cubic MgZrRuPt [#216] by r²SCAN => electrons per atom (filled shells, Zr 4d) 3.0, band centre from the Fermi level (filled shells, Zr 4d) -3.13 eV, electrons per atom (filled shells, Ru 4d) 7.7, band centre from the Fermi level (filled shells, Ru 4d) -2.15 eV, electrons per atom (filled shells, Pt 5d) 9.0, band centre from the Fermi level (filled shells, Pt 5d) -4.27 eV
Pd2Cu2Zn3 [C2/m] by r²SCAN => electrons per atom (filled shells, Pd 4d) 9.6, band centre from the Fermi level (filled shells, Pd 4d) -3.26 eV, electrons per atom (filled shells, Cu 3d) 9.8, band centre from the Fermi level (filled shells, Cu 3d) -2.96 eV, electrons per atom (filled shells, Zn 3d) 10, band centre from the Fermi level (filled shells, Zn 3d) -7.51 eV